{"compound": "Ag(100)|MgO|NiO|NiO at +2% strain", "method": "VASP (PBE+U)", "work function [eV]": 3.68, "ordering energy [meV]": 44.3, "work per unit area to separate the interface into two free surfaces [J/m^2]": 0.389}